La2Ni3PdGa2 (P3m1, No. 156) by r²SCAN -> incompressibility 90 GPa
Bi2TeSe2 (C2/m, No. 12) by r²SCAN+D3(BJ) -> mean bond length between the Bi site and its 6 nearest neighbours 3.017 angstrom
ZrTa3Nb4 (P4/mmm, No. 123) by r²SCAN -> atomic volume 18.6 A^3/atom
Ba2TlPb (P21/m, No. 11) by r²SCAN -> calculated band gap 0.08 eV
SnGeSe4 (P-42c), at 300 K by r²SCAN+rVV10 -> ω at 50% κph accumulation 30 cm^-1, ω at 90% κph accumulation 81 cm^-1
FeCoB2 (Pmn21, No. 31), double counting: fixed, bands: pbesol, kelvin: 600 by PBEsol+DMFT at 600 K with a fixed double counting -> relative DMFT spectral weight of the magnetic ions at the poorer gap edge (taken as 0 for no gap or a gap set by a wide band) 0.00 %, site-averaged persistent magnetic moment μ_Fe in DMFT 0.86 μ_B
MnPt12Zn3 (P4/mmm, No. 123) by r²SCAN -> worst-axis resistivity scaling figure of merit ρ0 × λ 11.3 ×10⁻¹⁶ Ω m², current spin polarization -4 %
Sc4CoIr2Zn (R-3m, No. 166) by r²SCAN -> plasma energy 2.69 eV, root-mean-square Fermi velocity 3.56 ×10⁵ m/s, product of resistivity and mean free path 26.9 ×10⁻¹⁶ Ω m², lowest free-carrier plasma energy 1.73 eV, largest principal value of ωp 3.06 eV, ρ × λ (best axis) 21.3 ×10⁻¹⁶ Ω m²
film of Ge2As2Te5(0001) on Cs2P3(111) by r²SCAN+rVV10 with HSE06 band edges -> valence band offset Ev(Ge2As2Te5) − Ev(Cs2P3) -0.23 eV, conduction band offset Ec(Ge2As2Te5) − Ec(Cs2P3) -1.17 eV
ordered Hf0.5Zr0.5O2 (P-4m2, No. 115), Zr interstitial (Zr_i) by HSE (remark: further charges may be stable) -> E(+/0) - E_VBM 4.49 eV, donor ionization energy (+/0) 1.47 eV
scheelite-type LuVO4 (I41/a, No. 88), biaxial ε∥ = +1.6%, (001) plane by HSE -> a-axis lattice constant 5.062 angstrom, cell parameter along the c axis 10.92 angstrom, density 6.884 g/cc, average distance from each atom to its closest neighbor 1.823 angstrom, smallest first-neighbour distance of lutetium 2.345 angstrom, first-shell Lu bond distance (max.) 2.364 angstrom; vs experiment: LuVO4 (zircon-type, I41/amd): density 6.266 g/cm³ (single crystal, 296 K, X-ray density, single-crystal X-ray diffraction)
SrY2S4 (C2/m, No. 12) by HSE -> calculated smallest valence-to-conduction band separation at the same k-point 3.30 eV, calculated band-gap energy (incl. SOC) 3.14 eV; vs experiment: SrY2S4 (orthorhombic, Pnma): band gap 3.1 eV